First-principles data

* Ag4CdGe2S7 (Cc), Va_Ge^{0}, site 4a at 0.14 0.18 0.71, Ge-rich: r²SCAN change of net moment 0.0 μB
* Al2CTe (I-42d), Va_Te^{0}, Te-rich: r²SCAN change of net moment 0.0 μB
* KCoP3O9 (P-6c2), Va_O^{0}, site 12l at 0.07 0.41 0.12, O-rich: r²SCAN+U change of net moment 0.0 μB
* α-NiMoO4 (C2/m), neutral O vacancy, site 8j at 0.16 0.34 0.58, O-rich: r²SCAN+U change of net moment -2 μB
* Rb3Mn2Cl7 (I4/mmm), Va_Rb^{0}, site 4e at 0 0 0.18, Rb-rich: r²SCAN+U+rVV10 change of net moment 1 μB
* GeTe2 (I-42d), Va_Ge^{0}, Ge-rich: r²SCAN+rVV10 change of net moment 0.0 μB